diamond-cubic Ge, Mg hopping between interstitial positions, q=+2 by HSE -> migration energy barrier for 3D percolation 0.80 eV
ZnSe [F-43m], Cl migration by the vacancy mechanism, zinc-blende, on Se's site, paired with a vacancy of Se, charge +3 by HSE (remark: The guest and the vacancy have formal charges of one sign, so they may repel, and be kept together only by the definition) -> migration energy (Em) for three-dimensional transport 1.43 eV, max. ETS over solute jumps 0.63 eV
zincblende BAs, Sb hopping between interstitial positions, q=+1 by RPA+ on r²SCAN's orbitals (remark: this method missed its lab check) -> migration energy barrier for 3D percolation 2.97 eV
θ-Al2O3, Ni hopping between interstitial positions, q=+2, unpaired electrons: 2 by r²SCAN (remark: this method missed its lab check) -> migration energy along the [0 1 0] direction 0.58 eV
bixbyite Sc2O3, N hopping between interstitial positions, q=-3 by r²SCAN (remark: In r2SCAN a form with the displaced host atom further from the guest, or the host further rearranged, lies up to 0.3 eV below the lowest compact form) -> migration energy (Em) for three-dimensional transport 2.24 eV
Zn4TeSe3 [P-43m], Se migration by the interstitial mechanism, path: the easiest by r²SCAN+rVV10 on a learned potential's paths -> activation energy for migration 0.74 eV
zincblende ZnS, P hopping between interstitial positions, q=-1 by CCSD(T) embedded in RPA+ (remark: this method missed its lab check) -> migration energy barrier for 3D percolation 0.85 eV
β-Ga2O3, In hopping between interstitial positions, q=+3 by RPA+ on r²SCAN's orbitals (remark: In r2SCAN a form with the displaced host atom further from the guest, or the host further rearranged, lies up to 0.2 eV below the lowest compact form; this method missed its lab check) -> migration energy along the [0 1 0] direction 1.01 eV
cubic perovskite BaZrO3, Ba diffusion via vacancies, ion charge: 2, path: the easiest by r²SCAN on a learned potential's paths -> activation energy for migration 4.22 eV
BN, Ge migration by the interstitial mechanism, zinc-blende, charge +2 by HSE (remark: this method missed its lab check) -> migration energy barrier for 3D percolation 4.95 eV
fluorite-type CoSi2, vacancy-mediated Sn diffusion on the Co sublattice by r²SCAN (remark: In r2SCAN the search met a form with two or more host atoms on other elements' sites, 1.5 eV under the path's top) -> migration energy (Em) for three-dimensional transport 3.12 eV
rhombohedral YOF, In hopping between interstitial positions, q=+3 by HSE (remark: r2SCAN's barrier changed by +0.36 eV from the smaller supercell to the larger, so it may not be converged in the cell's size; In r2SCAN the search met a form with two or more host atoms on other elements' sites, 3.2 eV under the path's top; The lowest form's or the saddle's largest moves, in the smaller cell and then in HSE06, add up to over 0.8 Å, so HSE06's value is less sure) -> E_mig within the (0 0 1) plane 3.38 eV